ZnGa2Se2S2 in C2
functional: r2SCAN
remark: signs depend on the cell's orientation
piezoelectric constant d34: -0.9 pC/N
piezoelectric constant d36: -0.5 pC/N

BiAlO3 in R3m
functional: r2SCAN
remark: signs depend on the cell's orientation
piezoelectric constant d15: 174 pC/N
piezoelectric constant d22: -34.5 pC/N
piezoelectric constant d31: 5.2 pC/N
piezoelectric constant d33: 8.1 pC/N

Zn2GeSe4 in I-4
functional: r2SCAN
remark: signs depend on the cell's orientation
piezoelectric constant d14: 2.2 pC/N
piezoelectric constant d15: 1.7 pC/N
piezoelectric constant d31: 0.4 pC/N
piezoelectric constant d36: 1.5 pC/N

BaAg2SnSe4 in I222
functional: r²SCAN+rVV10 and r²SCAN
remark: signs depend on the cell's orientation
piezoelectric constant d14: -3.3 pC/N
piezoelectric constant d25: -8.4 pC/N
piezoelectric constant d36: -6.8 pC/N

SnGe3Se4 in Pm
functional: r²SCAN+rVV10 and r²SCAN
remark: signs depend on the cell's orientation
piezoelectric constant d11: 13.3 pC/N
piezoelectric constant d12: -3.4 pC/N
piezoelectric constant d13: -2.4 pC/N
piezoelectric constant d15: 3.9 pC/N
piezoelectric constant d24: 1.3 pC/N
piezoelectric constant d26: 6.6 pC/N

CdZnS2 in Cm
functional: r2SCAN
remark: signs depend on the cell's orientation
piezoelectric constant d11: 3.9 pC/N
piezoelectric constant d12: -1.1 pC/N
piezoelectric constant d13: -2.5 pC/N
piezoelectric constant d15: 2.5 pC/N
piezoelectric constant d24: -7.2 pC/N
piezoelectric constant d26: -2.2 pC/N

La5GaSe8 in I-4
functional: r²SCAN+rVV10 and r²SCAN
remark: signs depend on the cell's orientation
piezoelectric constant d14: -17.5 pC/N
piezoelectric constant d15: -26.4 pC/N
piezoelectric constant d31: -0.4 pC/N
piezoelectric constant d36: -15.8 pC/N

FeV3O8 in Cm
functional: r²SCAN+U and HSE06
remark: signs depend on the cell's orientation
piezoelectric constant d11: -2.2 pC/N
piezoelectric constant d12: 0.7 pC/N
piezoelectric constant d13: -1.0 pC/N
piezoelectric constant d15: -3.1 pC/N
piezoelectric constant d24: 2.9 pC/N
piezoelectric constant d26: 3.9 pC/N